r2SCAN+rVV10 gives In3Te2Se (I4/mmm) an indium phonon band centre of 81 1/cm, a tellurium phonon band centre of 89 1/cm and a selenium phonon band centre of 90 1/cm. r2SCAN+rVV10 predicts that Ca6N2Te3 (R-3c) has a calcium phonon band centre of 187 1/cm, a nitrogen phonon band centre of 381 1/cm and a tellurium phonon band centre of 94 1/cm. r2SCAN+rVV10 predicts that MoO2F2 (Cmcm) has a molybdenum phonon band centre of 291 1/cm, an oxygen phonon band centre of 476 1/cm and a fluorine phonon band centre of 335 1/cm. r2SCAN gives VAgCaO4 (Pnma) a silver phonon band centre of 76 1/cm, a calcium phonon band centre of 210 1/cm, a vanadium phonon band centre of 407 1/cm and an oxygen phonon band centre of 408 1/cm. r2SCAN predicts that Eu(OH)Br (C2/m) has a europium phonon band centre of 90 1/cm, an oxygen phonon band centre of 358 1/cm, a hydrogen phonon band centre of 1564 1/cm and a bromine phonon band centre of 89 1/cm. r2SCAN gives KGe3TaO9 (P-6c2) a potassium phonon band centre of 86 1/cm, a germanium phonon band centre of 304 1/cm, a tantalum phonon band centre of 178 1/cm and an oxygen phonon band centre of 471 1/cm. r2SCAN gives Nb6SrK2Cl18 (R-3) a potassium phonon band centre of 65 1/cm, a strontium phonon band centre of 108 1/cm, a niobium phonon band centre of 213 1/cm and a chlorine phonon band centre of 192 1/cm. r2SCAN predicts that ilmenite potassium metaantimonate has a potassium phonon band centre of 147 1/cm, an antimony phonon band centre of 234 1/cm and an oxygen phonon band centre of 452 1/cm. r2SCAN gives ZrMoGe (Pnma) a zirconium phonon band centre of 175 1/cm, a molybdenum phonon band centre of 189 1/cm and a germanium phonon band centre of 208 1/cm. r2SCAN+rVV10 predicts that Cd4TeSe3 (R3m) has a cadmium phonon band centre of 98 1/cm, a tellurium phonon band centre of 112 1/cm and a selenium phonon band centre of 144 1/cm. r2SCAN predicts that B2SeS2 (I4_1md) has a boron phonon band centre of 596 1/cm, a selenium phonon band centre of 161 1/cm and a sulfur phonon band centre of 333 1/cm. r2SCAN+rVV10 predicts that PaS2I (Pmmn) has a protactinium phonon band centre of 111 1/cm, a sulfur phonon band centre of 240 1/cm and an iodine phonon band centre of 79 1/cm.